Computed values

Task: estimate the SevenNet-l3i5+D3(BJ) (machine-learned potential) result for hexagonal Al1 B2 N3 (P63/mmc).
Answer: unit cell volume 136.2 Å³ and number of atoms in the cell 12

Task: estimate the DFT (PBEsol) result for triclinic Ag3 Cu1 Ge2 S4 Te2 (P1).
Answer: cell volume V 278.5 Å³, number of atoms in the cell 12 and volume per atom 23.21 Å³

Task: estimate the r2SCAN+rVV10 result for hexagonal ordered VSe1.5S0.5 (P-6m2).
Answer: unit-cell volume (12 atoms) 238.1 Å³ and volume per atom 19.84 Å³

Task: estimate the SevenNet-0 (machine-learned potential) result for Ba2Hf3O8 (C2/m).
Answer: unit cell volume (Z = 2) 435.2 Å³